First-principles data

formula & space group & functional & result \\
\hline
BaLaPd2P2 & P-3m1 & r2SCAN & stiffness coefficient c$_{11}$ 160 GPa; stiffness coefficient c$_{12}$ 81.6 GPa; stiffness coefficient c$_{13}$ 46.0 GPa; stiffness coefficient c$_{33}$ 133 GPa; stiffness coefficient c$_{44}$ 34.1 GPa; stiffness coefficient c$_{14}$ -1.1 GPa \\
CaInAlF$_6$ & P312, No. 149 & r2SCAN & stiffness coefficient c$_{11}$ 71.6 GPa; stiffness coefficient c$_{12}$ 56.4 GPa; stiffness coefficient c$_{13}$ 22.5 GPa; stiffness coefficient c$_{33}$ 30.1 GPa; stiffness coefficient c$_{44}$ 9.2 GPa; stiffness coefficient c$_{15}$ 3.2 GPa \\
Ca$_8$CuZn$_2$ & C2/m, No. 12 & r2SCAN & stiffness coefficient c$_{44}$ 16.8 GPa; stiffness coefficient c$_{55}$ 8.8 GPa; stiffness coefficient c$_{66}$ 15.4 GPa; stiffness coefficient c$_{15}$ -3.3 GPa; stiffness coefficient c$_{25}$ 0.7 GPa; stiffness coefficient c$_{35}$ -0.9 GPa \\
silver(I) triflate (AgCSO$_3$F$_3$) & R-3, No. 148 & r²SCAN+rVV10 & stiffness coefficient c$_{15}$ 0.3 GPa \\
ScPt$_2$ & C2/m, No. 12 & r2SCAN & stiffness coefficient c$_{44}$ 96.1 GPa; stiffness coefficient c$_{55}$ 73.0 GPa; stiffness coefficient c$_{66}$ 89.8 GPa; stiffness coefficient c$_{15}$ 17.1 GPa; stiffness coefficient c$_{25}$ -5.1 GPa; stiffness coefficient c$_{35}$ -31.7 GPa \\
La2B8O15 & P2/c & r2SCAN & stiffness coefficient c$_{44}$ 103 GPa; stiffness coefficient c$_{55}$ 146 GPa; stiffness coefficient c$_{66}$ 145 GPa; stiffness coefficient c$_{15}$ 3.4 GPa; stiffness coefficient c$_{25}$ 12.8 GPa; stiffness coefficient c$_{35}$ -18.0 GPa \\
Y$_2$RuZn$_{16}$ & R3m, No. 160 & r2SCAN & stiffness coefficient c$_{11}$ 174 GPa; stiffness coefficient c$_{12}$ 62.2 GPa; stiffness coefficient c$_{13}$ 61.4 GPa; stiffness coefficient c$_{33}$ 169 GPa; stiffness coefficient c$_{44}$ 45.8 GPa; stiffness coefficient c$_{14}$ -4.1 GPa \\
La$_2$Pd$_6$Ge & R-3m, No. 166 & r2SCAN & stiffness coefficient c$_{11}$ 173 GPa; stiffness coefficient c$_{12}$ 85.8 GPa; stiffness coefficient c$_{13}$ 102 GPa; stiffness coefficient c$_{33}$ 168 GPa; stiffness coefficient c$_{44}$ 31.5 GPa; stiffness coefficient c$_{14}$ -0.6 GPa \\
SrLa4ON4 & I4/m & r2SCAN & stiffness coefficient c$_{11}$ 194 GPa; stiffness coefficient c$_{12}$ 75.2 GPa; stiffness coefficient c$_{13}$ 78.5 GPa; stiffness coefficient c$_{33}$ 204 GPa; stiffness coefficient c$_{44}$ 68.3 GPa; stiffness coefficient c$_{66}$ 68.3 GPa \\
Cr2FeIrN & Pmm2 & r2SCAN & stiffness coefficient c$_{11}$ 374 GPa; stiffness coefficient c$_{12}$ 108 GPa; stiffness coefficient c$_{13}$ 101 GPa; stiffness coefficient c$_{22}$ 324 GPa; stiffness coefficient c$_{23}$ 108 GPa; stiffness coefficient c$_{33}$ 377 GPa \\
HfAsSe & Immm, No. 71 & r2SCAN & stiffness coefficient c$_{11}$ 174 GPa; stiffness coefficient c$_{12}$ 35.0 GPa; stiffness coefficient c$_{13}$ 64.7 GPa; stiffness coefficient c$_{22}$ 280 GPa; stiffness coefficient c$_{23}$ 51.5 GPa; stiffness coefficient c$_{33}$ 193 GPa \\
Sc4BiPSe2 & P2/m & r2SCAN & stiffness coefficient c$_{46}$ 16.8 GPa \\